formula & space group & functional & result \\
\hline
Y3ONSe2 & C2/m & r2SCAN & rms displacement along one axis at 0 K (Y) 0.037 Å; rms displacement along one axis at 0 K (O) 0.055 Å; rms displacement along one axis at 0 K (N) 0.055 Å; rms displacement along one axis at 0 K (Se) 0.042 Å \\
SrAuF4 & I4/mcm & r2SCAN & rms displacement along one axis at 0 K (Sr) 0.041 Å; rms displacement along one axis at 0 K (Au) 0.034 Å; rms displacement along one axis at 0 K (F) 0.068 Å \\
Zn$_{7}$Mo & Fm-3m, No. 225 & r2SCAN & rms displacement along one axis at 0 K (Mo) 0.034 Å; rms displacement along one axis at 0 K (Zn) 0.047 Å \\
BaFeN2 & Cmce & r2SCAN & rms displacement along one axis at 0 K (Ba) 0.039 Å; rms displacement along one axis at 0 K (Fe) 0.039 Å; rms displacement along one axis at 0 K (N) 0.064 Å \\
GaNaK$_{2}$P$_{2}$ & Ibam, No. 72 & r2SCAN+rVV10 & rms displacement along one axis at 0 K (K) 0.066 Å; rms displacement along one axis at 0 K (Na) 0.067 Å; rms displacement along one axis at 0 K (Ga) 0.044 Å; rms displacement along one axis at 0 K (P) 0.055 Å \\
Sr4P2Te & Fd-3m & r2SCAN+rVV10 & rms displacement along one axis at 0 K (Sr) 0.048 Å; rms displacement along one axis at 0 K (P) 0.057 Å; rms displacement along one axis at 0 K (Te) 0.047 Å \\
SnCaF$_{6}$ & R-3, No. 148 & r2SCAN & rms displacement along one axis at 0 K (Ca) 0.050 Å; rms displacement along one axis at 0 K (Sn) 0.038 Å; rms displacement along one axis at 0 K (F) 0.075 Å \\
CuCaP$_{2}$O$_{7}$ & P2$_{1}$/c, No. 14 & r2SCAN & rms displacement along one axis at 0 K (Ca) 0.051 Å; rms displacement along one axis at 0 K (Cu) 0.041 Å; rms displacement along one axis at 0 K (P) 0.040 Å; rms displacement along one axis at 0 K (O) 0.057 Å \\